When MgSb2Se4 [C2/m, No. 12] is calculated with r²SCAN with spin–orbit coupling, the SOC-induced valence-band spin splitting is 0.00 meV, the valence-band spin-splitting strength α_v is 0.00 eV Å, the conduction band spin-splitting energy is 0.00 meV and the conduction band spin splitting parameter α_c is 0.00 eV Å. When Cd3CeCs2F12 [R-3m, No. 166] is calculated with r²SCAN with spin–orbit coupling, the SOC-induced valence-band spin splitting is 0.00 meV, the valence-band spin-splitting strength α_v is 0.00 eV Å, the conduction band spin-splitting energy is 0.00 meV and the conduction band spin splitting parameter α_c is 0.00 eV Å. We ran r²SCAN with spin–orbit coupling on Ba2LiN4Re [P2_1/m, No. 11] and found that its SOC-induced valence-band spin splitting is 0.00 meV, its valence-band spin-splitting strength α_v is 0.00 eV Å, its conduction band spin-splitting energy is 0.00 meV and its conduction band spin splitting parameter α_c is 0.00 eV Å. We ran r²SCAN with spin–orbit coupling on FrI3K2 [P-3m1, No. 164] and found that its SOC-induced valence-band spin splitting is 0.00 meV, its valence-band spin-splitting strength α_v is 0.00 eV Å, its conduction band spin-splitting energy is 0.00 meV and its conduction band spin splitting parameter α_c is 0.00 eV Å. We ran r²SCAN with spin–orbit coupling on GaHS2 [Pna2_1, No. 33] and found that its SOC-induced valence-band spin splitting is 0.00 meV and its conduction band spin-splitting energy is 0.00 meV. When K6H2Cl3F [C2/m] is calculated with r²SCAN with spin–orbit coupling, the SOC-induced valence-band spin splitting is 0.00 meV, the valence-band spin-splitting strength α_v is 0.00 eV Å, the conduction band spin-splitting energy is 0.00 meV and the conduction band spin splitting parameter α_c is 0.00 eV Å. When NbO3Tl [R-3, No. 148] is calculated with r²SCAN with spin–orbit coupling, the SOC-induced valence-band spin splitting is 0.00 meV, the valence-band spin-splitting strength α_v is 0.00 eV Å, the conduction band spin-splitting energy is 0.00 meV and the conduction band spin splitting parameter α_c is 0.00 eV Å. We ran r²SCAN with spin–orbit coupling on C3H9Cl3GaOP [Cc] and found that its SOC-induced valence-band spin splitting is 0.00 meV and its conduction band spin-splitting energy is 0.00 meV.